Simulation summary

## Cu₂SiSeS₂ (space group No. 44), Si on the Cu site, Δμ at the growth limit of lowest defect ΔH_f
r2SCAN with HSE06 band edges results
remark: further charges may be stable
ΔE_f(q = +3) with the Fermi energy at the VBM: 2.02 eV
ΔE_f(q = +2) with the Fermi energy at the VBM: 2.16 eV
ΔE_f(q = +1) with the Fermi energy at the VBM: 2.27 eV
ΔE_f(q = 0) with the Fermi energy at the VBM: 3.30 eV
ΔE_f(q = -1) with the Fermi energy at the VBM: 4.38 eV
ΔE_f(q = -2) with the Fermi energy at the VBM: 6.42 eV

## CaPdPO6 (space group P312), -1.2% biaxial strain in the (0001) plane
TM results
remark: doubtful: the average over energy may be far from the value at the Fermi level itself, and can even change the other way
mean density of states in a window of roughly ±0.2 eV centred on E_F: 0.676 states/eV per atom

## MgAg(110) on AgCoO₂(101̄4)
r2SCAN+rVV10 results
remark: this method failed a lab check: work of separation
work of separation per unit area: 2.77 J/m2

## Ti₁₁Rh₉Pt₄ (space group No. 65)
DFT-r2SCAN results
bare plasma frequency ω_pl: 2.56 eV
root-mean-square Fermi velocity: 2.77 ×10⁵ m/s
ρ·λ: 23.9 ×10⁻¹⁶ Ω m²
ω_p,min: 1.64 eV
maximum plasma energy ħω_p: 3.58 eV
product of resistivity and electron mean free path along the most favourable axis: 13.6 ×10⁻¹⁶ Ω m²

## La3Ni2Ga3 (space group Cmcm)
DFT-r2SCAN results
bulk modulus B: 63 GPa

## GeSbSe₃ (space group No. 148), +1% axial strain along [11̄00] at fixed cross-section
rVV10 results
lowest Γ-point phonon frequency excluding acoustic modes (imaginary reported as negative): 34.87 1/cm

## Rb₂NaAl₆F₂₁ (space group No. 5), Nd substitutional on Na
r2SCAN with HSE06 band edges results
remark: further charges may be stable; By its imaginary polar vibration the perfect crystal would distort at 0 K, and these numbers are for the undistorted form
N_unpaired (excluding 4f, q = +2): 0.00
N_unpaired (excluding 4f, q = +1): 1

## SrThBr₆ (space group No. 51), Tm substitutional on Th
r2SCAN+rVV10 with HSE06 band edges results
remark: further charges may be stable
zero-phonon line (ZPL) for electron capture at q = 0: 2.84 eV
relaxation energy E_rel (electron capture, initial charge 0): 1.04 eV
⟨ħω⟩ (e⁻ capture, initial q = 0): 17 meV
lower-bound Huang-Rhys factor for capture of an electron by the defect with charge 0: 61.1
classical electron capture barrier ΔE_b (initial charge 0): 0.78 eV
photoluminescence peak energy for radiative recombination of a conduction-band electron with the defect in charge state 0: 1.80 eV

## Dy₂CdTe₄ (space group No. 227)
r2SCAN+rVV10 results
remark: may be too low, without LO-TO splitting
frequency of the highest phonon mode: 171 1/cm

## Ta₃Nb₈ (space group No. 12)
DFT-r2SCAN results
elastic modulus c46: -11.9 GPa

## alpha-strontium orthophosphate, p-type conduction
r2SCAN + SOC results
600 K Seebeck coefficient when doped to 1e+18 carriers per cubic centimeter: 786 μV K⁻¹
600 K Seebeck coefficient when doped to 1e+19 carriers per cubic centimeter: 587 μV K⁻¹
600 K Seebeck coefficient when doped to 1e+20 carriers per cubic centimeter: 390 μV K⁻¹
600 K Seebeck coefficient when doped to 1e+21 carriers per cubic centimeter: 198 μV K⁻¹

## SiS2 (space group Pna21)
HSE06+D3(BJ) results
remark: doubtful: it includes the strain energy of another functional's geometry
formation energy: -0.81 eV atom⁻¹
experiment: SiS2 (Ibam): formation enthalpy = -250.6 kJ/mol, or -0.8658 eV/atom (298 K)